Computed values

## CaPd<sub>2</sub>Si<sub>2</sub> [I4/mmm, No. 139]
PET-OMAD-S (machine-learned potential) results
unit-cell volume (Z = 2): 170.1 Å³

## Sc<sub>2</sub>ZrO [P6<sub>3</sub>/mmc, No. 194]
MACE-MPA-0 (machine-learned potential) results
cell volume (Z = 2): 139.9 Å³

## Ag<sub>2</sub>PdAl [P2/m, No. 10]
r²SCAN results
volume of the unit cell: 1262 Å³
number of atoms in the cell: 80

## Mn<sub>5</sub>Br<sub>4</sub>Cl<sub>8</sub> [P1, No. 1]
r²SCAN+rVV10 results
unit-cell volume (Z = 1): 413.3 Å³

## OsNi4 [Immm]
PBEsol results
unit cell volume (Z = 2): 111.3 Å³

## Ba<sub>3</sub>Lu<sub>2</sub>Se<sub>6</sub> [I4/mmm, No. 139]
MACE-MPA-0 (machine-learned potential) results
unit-cell volume: 739.0 Å³
number of formula units Z: 2

## CaAuAgGe2 [I-4m2]
PBEsol results
unit cell volume: 199.2 Å³
number of formula units Z: 2
volume per atom: 19.92 Å³

## corundum-type indium oxide [R-3c, No. 167]
LDA results
unit cell volume (hexagonal axes, 30 atoms): 377.8 Å³
volume per atom: 12.59 Å³

## B3 zinc oxide
PET-OMat-S+D3(BJ) (machine-learned potential) results
conventional cell volume (8 atoms): 97.00 Å³
volume per atom: 12.12 Å³

## Li<sub>2</sub>InAlSe<sub>4</sub> [I-42m, No. 121]
PET-MAD-S 1.6 (machine-learned potential) results
unit cell volume: 391.4 Å³
number of formula units Z: 2
volume per atom: 24.46 Å³

## Ba2CoSbO6 [Fm-3m]
PBEsol results
remark: not the ground state
cell volume: 522.4 Å³
number of atoms in the cell: 40

## TiW [Pm-3m, No. 221]
PBEsol results
unit cell volume: 30.96 Å³
number of atoms in the cell: 2
volume per atom: 15.48 Å³

## Bi<sub>2</sub>Pd<sub>5</sub>O<sub>8</sub> [P-4m2, No. 115]
r²SCAN+rVV10 results
unit cell volume (Z = 1): 194.6 Å³

## HfVN2 [P-6m2]
PBE results
unit cell volume (Z = 1): 40.93 Å³

## CuAu-ordered InGaP2 [P-4m2]
GFN1-xTB (tight binding) results
unit-cell volume: 96.24 Å³
number of atoms in the cell: 4

## LiBiS<sub>2</sub> [I4<sub>1</sub>/amd, No. 141]
r²SCAN+rVV10 results
unit cell volume: 340.8 Å³
number of atoms in the cell: 16

## B<sub>5</sub>N<sub>2</sub>As<sub>3</sub> [Imm2, No. 44]
PET-MAD-S 1.6 (machine-learned potential) results
unit-cell volume: 204.6 Å³
number of atoms in the cell: 20

## In6As5Sb [Pm]
PBE results
conventional cell volume (12 atoms): 368.5 Å³

## LaBiO2 [Cccm]
r²SCAN+rVV10 results
cell volume (96 atoms): 2011 Å³

## ScTiMn<sub>2</sub> [P4/mmm, No. 123]
r²SCAN results
remark: doubtful
unit cell volume (4 atoms): 69.09 Å³

## BAlNSb [Pmm2, No. 25]
PBEsol results
cell volume: 57.84 Å³
number of atoms in the cell: 4

## Cm<sub>2</sub>Zr<sub>2</sub>O<sub>7</sub> [Fd-3m, No. 227]
r²SCAN results
cell volume (88 atoms): 1215 Å³

## Cd<sub>8</sub>S<sub>2</sub>Te<sub>3</sub>Se<sub>3</sub> [P1, No. 1]
PBEsol results
volume of the unit cell: 468.9 Å³
number of atoms in the cell: 16

## Mg2SiO4 [Cmc21]
LC-ωPBE results
cell volume V (28 atoms): 241.3 Å³